Computed values

| Formula | Symmetry | Theory | Result |
|---|---|---|---|
| BaYAuSe₃ | C2/m | r²SCAN+rVV10 | field gradient Vzz (Ba) 4.18 ×10²¹ V/m²; field gradient's asymmetry (Ba) 0.31; quadrupole coupling size (Ba) 23.9 MHz; highest NQR line (Ba) 12.1 MHz; field gradient Vzz (Y) 2.28 ×10²¹ V/m²; field gradient's asymmetry (Y) 0.79 |
| Ba₂Pd₂Bi | C2/c | r²SCAN+rVV10 | field gradient Vzz (Ba) 8.50 ×10²¹ V/m²; field gradient's asymmetry (Ba) 0.72; quadrupole coupling size (Ba) 48.5 MHz; highest NQR line (Ba) 26.3 MHz; field gradient Vzz (Pd) 14.8 ×10²¹ V/m²; field gradient's asymmetry (Pd) 0.43 |
| AgP15 | P-1 | r²SCAN+rVV10 | field gradient Vzz (Ag) -7.43 ×10²¹ V/m²; field gradient's asymmetry (Ag) 0.56 |
| GdIr₃B₂ | P6/mmm | DFT-r2SCAN | field gradient Vzz (Gd) 21.8 ×10²¹ V/m²; field gradient's asymmetry (Gd) 0.00; quadrupole coupling size (Gd) 669 MHz; highest NQR line (Gd) 335 MHz; field gradient's asymmetry (B) 0.00 |
| TiH₂I₃ | P6₃/mmc | r²SCAN+U+rVV10 | field gradient Vzz (Ti) -8.24 ×10²¹ V/m²; field gradient's asymmetry (Ti) 0.01; quadrupole coupling size (Ti) 49.2 MHz; highest NQR line (Ti) 10.5 MHz; field gradient Vzz (H) 3.25 ×10²¹ V/m²; field gradient's asymmetry (H) 0.00 |
| ZnTaNbO6 | P21212 | DFT-r2SCAN | field gradient Vzz (Ta) 17.0 ×10²¹ V/m²; field gradient's asymmetry (Ta) 0.45; quadrupole coupling size (Ta) 1299 MHz; highest NQR line (Ta) 273 MHz; field gradient Vzz (Nb) 7.39 ×10²¹ V/m²; field gradient's asymmetry (Nb) 0.31 |
| CaSi(PO₄)₂ | P-3 | DFT-r2SCAN | field gradient Vzz (P) -3.56 ×10²¹ V/m²; field gradient's asymmetry (P) 0.00 |
| Hg₃BeTe₄ | I-42m | r²SCAN+rVV10 | field gradient Vzz (Be) 0.00 ×10²¹ V/m²; field gradient Vzz (Te) -4.88 ×10²¹ V/m²; field gradient's asymmetry (Te) 0.46 |
| Ca₆In₂ON | Fm-3m | DFT-r2SCAN | field gradient Vzz (N) 0.00 ×10²¹ V/m² |
| La₂Pd₄Ga₅ | Fmmm | DFT-r2SCAN | field gradient Vzz (La) 13.0 ×10²¹ V/m²; field gradient's asymmetry (La) 0.17; quadrupole coupling size (La) 65.0 MHz; highest NQR line (La) 13.9 MHz; field gradient Vzz (Pd) -3.24 ×10²¹ V/m²; field gradient's asymmetry (Pd) 0.49 |
| C₂₂H₂₄CdCl₂N₈O₂S₂ | P-1 | r²SCAN+rVV10 | field gradient Vzz (S) 18.6 ×10²¹ V/m²; field gradient's asymmetry (S) 0.88; quadrupole coupling size (S) 31.1 MHz; highest NQR line (S) 17.4 MHz; field gradient Vzz (Cl) 7.29 ×10²¹ V/m²; field gradient's asymmetry (Cl) 0.44 |
| CsVF₆ | R-3m | DFT-r2SCAN | field gradient Vzz (Cs) 5.14 ×10²¹ V/m²; field gradient's asymmetry (Cs) 0.00; quadrupole coupling size (Cs) 0.426 MHz; highest NQR line (Cs) 0.091 MHz; field gradient Vzz (V) -0.056 ×10²¹ V/m²; field gradient's asymmetry (V) 0.00 |
| C₁₃H₁₃Cl₃N₂OPt | P-1 | r²SCAN+rVV10 | field gradient Vzz (O) -17.2 ×10²¹ V/m²; field gradient's asymmetry (O) 0.23; quadrupole coupling size (O) 10.6 MHz; highest NQR line (O) 3.16 MHz |
| Hf3Ni | Cmcm | DFT-r2SCAN | field gradient Vzz (Ni) 6.33 ×10²¹ V/m²; field gradient's asymmetry (Ni) 0.19; quadrupole coupling size (Ni) 24.8 MHz; highest NQR line (Ni) 12.5 MHz |
| CsRb₂TlCl₆ | R-3 | r²SCAN+rVV10 | field gradient Vzz (Cs) 6.23 ×10²¹ V/m²; field gradient's asymmetry (Cs) 0.00; quadrupole coupling size (Cs) 0.517 MHz; highest NQR line (Cs) 0.111 MHz; field gradient Vzz (Rb) 2.39 ×10²¹ V/m²; field gradient's asymmetry (Rb) 0.00 |
| ZnCoPuO₆ | P-31c | r²SCAN+U | field gradient Vzz (Zn) -0.63 ×10²¹ V/m²; field gradient's asymmetry (Zn) 0.00; quadrupole coupling size (Zn) 1.87 MHz; highest NQR line (Zn) 0.561 MHz; field gradient Vzz (Co) -2.74 ×10²¹ V/m²; field gradient's asymmetry (Co) 0.00 |
| BaCaAu | Pbca | DFT-r2SCAN | field gradient Vzz (Ba) -6.02 ×10²¹ V/m²; field gradient's asymmetry (Ba) 0.70; quadrupole coupling size (Ba) 34.4 MHz; highest NQR line (Ba) 18.5 MHz; field gradient Vzz (Ca) 1.43 ×10²¹ V/m²; field gradient's asymmetry (Ca) 0.25 |
| La₂NiPdCu | P2₁/m | DFT-r2SCAN | field gradient Vzz (Ni) 7.30 ×10²¹ V/m²; field gradient's asymmetry (Ni) 0.26; quadrupole coupling size (Ni) 28.6 MHz; highest NQR line (Ni) 14.5 MHz; field gradient Vzz (Pd) -12.1 ×10²¹ V/m²; field gradient's asymmetry (Pd) 0.52 |
| Na₂TlIn₆ | R-3m | DFT-r2SCAN | field gradient Vzz (Na) 0.19 ×10²¹ V/m²; field gradient's asymmetry (Na) 0.00; quadrupole coupling size (Na) 0.482 MHz; highest NQR line (Na) 0.241 MHz; field gradient Vzz (Tl) -4.01 ×10²¹ V/m²; field gradient's asymmetry (Tl) 0.00 |
| Ba3In2(HPO3)6 | R-3 | DFT-r2SCAN | field gradient Vzz (Ba) -11.4 ×10²¹ V/m²; field gradient's asymmetry (Ba) 0.60; quadrupole coupling size (Ba) 64.9 MHz; highest NQR line (Ba) 34.4 MHz |
| ZrPdCuAl | P-6m2 | DFT-r2SCAN | field gradient Vzz (Pd) -3.13 ×10²¹ V/m²; field gradient's asymmetry (Pd) 0.00; quadrupole coupling size (Pd) 49.9 MHz; highest NQR line (Pd) 15.0 MHz; field gradient Vzz (Cu) 0.88 ×10²¹ V/m²; field gradient's asymmetry (Cu) 0.00 |
| Ag₂PdF₇ | C2/c | DFT-r2SCAN | field gradient Vzz (Ag) 3.59 ×10²¹ V/m²; field gradient's asymmetry (Ag) 0.59 |
| Zr₂TiZnC | P4/mmm | DFT-r2SCAN | field gradient Vzz (Zr) -21.8 ×10²¹ V/m²; field gradient's asymmetry (Zr) 0.01; quadrupole coupling size (Zr) 92.8 MHz; highest NQR line (Zr) 27.8 MHz; field gradient Vzz (Ti) -14.1 ×10²¹ V/m²; field gradient's asymmetry (Ti) 0.00 |
| SrYRh₂ | P4/mmm | DFT-r2SCAN | field gradient Vzz (Sr) -4.10 ×10²¹ V/m²; field gradient's asymmetry (Sr) 0.00; quadrupole coupling size (Sr) 30.2 MHz; highest NQR line (Sr) 5.04 MHz; field gradient Vzz (Y) 2.36 ×10²¹ V/m²; field gradient's asymmetry (Y) 0.00 |